Task: estimate the DFT-PBEsol result for rhombohedral IrV2C (R3m).
Answer: unit cell volume (hexagonal axes, Z = 3) 134.4 Å³

Task: estimate the DFT-r2SCAN result for orthorhombic HgCu5Th (Pnma).
Answer: unit cell volume 438.8 Å³ and number of atoms in the cell 28

Q: What does DFT-PBEsol give for cubic KO4Cl (F-43m)?
A: The unit cell volume is 422.2 Å³ and the number of atoms in the cell is 24.

Task: estimate the DFT-r2SCAN result for tetragonal Ga9Ru5Ca2 (I4/mmm).
Answer: unit cell volume 504.3 Å³ and number of formula units Z 2

Q: What does DFT (LDA) give for monoclinic Zn5CdO6 (Cm)?
A: The unit cell volume (Z = 2) is 289.6 Å³.

Q: What does DFT-r2SCAN give for orthorhombic AlNi5Sc12 (Immm)?
A: The unit cell volume (36 atoms) is 699.8 Å³.

Q: What does MACE-MPA-0 (machine-learned potential) give for orthorhombic Ni4VHfSi4 (Cmmm)?
A: The unit cell volume is 261.9 Å³ and the number of atoms in the cell is 20.

Task: estimate the DFT-r2SCAN result for rhombohedral PbHgO3 (R3c).
Answer: unit cell volume (hexagonal axes, Z = 6) 422.4 Å³ and volume per atom 14.08 Å³